safflorite (CoAs₂) (Pnnm) was studied in r2SCAN + spin-orbit coupling (remark: The undoped crystal's own electrons and holes change the coefficient by 10 μV/K or more up to 10²¹ per cm³ at 300 K, up to 10²¹ at 600 K and up to 10²¹ at 900 K, and the second set's often at heavier doping and lower temperature too. Those values, of which some even have their sign reversed, hang on the overlap, and on giving electrons and holes the same relaxation time. r2SCAN can close a real gap. HSE06 gives these bands no gap), where its undoped Seebeck coefficient (a, 300 K) equals -6 μV/K, its undoped Seebeck coefficient (a, 600 K) equals -11 μV/K, its undoped Seebeck coefficient (a, 900 K) equals -18 μV/K, its undoped Seebeck coefficient (b, 300 K) equals -3 μV/K, its undoped Seebeck coefficient (b, 600 K) equals -6 μV/K and its undoped Seebeck coefficient (b, 900 K) equals -10 μV/K.
ScAl₃C₃ (P6₃/mmc) was studied in r2SCAN + spin-orbit coupling (remark: The undoped crystal's own electrons and holes change the coefficient by 10 μV/K or more up to 10¹⁹ per cm³ at 600 K and up to 10²⁰ at 900 K, and the second set's often at heavier doping and lower temperature too. Those values, of which some even have their sign reversed, hang on the gap, and on giving electrons and holes the same relaxation time. r2SCAN usually makes a gap too narrow. HSE06 gives these bands a gap of 0.74 eV), where its undoped Seebeck coefficient (600 K) equals -41 μV/K.